DFT results

Q: What does r²SCANh give for rhombohedral NiSi64 (R-3m)?
A: The conventional cell volume (hexagonal axes, Z = 3) is 3873 Å³ and the volume per atom is 19.86 Å³.

Task: estimate the r²SCAN+D3(BJ) result for HfV2O4 (I41/amd).
Answer: cell volume V (28 atoms) 286.1 Å³

Q: What does r²SCAN give for cubic Ga3Co8Mn4Sc (Pm-3m)?
A: The unit cell volume is 191.7 Å³, the number of atoms in the cell is 16 and the volume per atom is 11.98 Å³.

Q: What does r²SCAN+rVV10 give for CsRbSn2As2 (P3m1)?
A: The volume of the unit cell is 204.7 Å³, the number of atoms in the cell is 6 and the volume per atom is 34.12 Å³.

Task: estimate the SevenNet-0 (machine-learned potential) result for Mg2CdZnS4 (P-42m).
Answer: unit-cell volume 184.9 Å³ and number of formula units Z 1

Task: estimate the optB86b-vdW result for rhombohedral Zr2ScB2N2 (R-3m).
Answer: unit cell volume (hexagonal axes, 42 atoms) 463.3 Å³ and volume per atom 11.03 Å³

Q: What does r²SCAN give for monoclinic Zr5InN4 (C2/m) (remark: doubtful)?
A: The unit cell volume is 296.0 Å³ and the number of formula units Z is 2.

Q: What does BEEF-vdW give for tetragonal RhTi2 (I4/mmm)?
A: The cell volume V is 93.02 Å³, the number of atoms in the cell is 6 and the volume per atom is 15.50 Å³.